| formula | symmetry | theory | result |
|---|---|---|---|
| orthorhombic potassium plumbate (K2PbO3) | #36 | DFT-r2SCAN | volume of the conventional unit cell (Z = 4) 445.2 Å³ |
| fluorite-type strontium bromide | - | DFT-r2SCAN | unit cell volume 406.4 Å³; number of formula units Z 4 |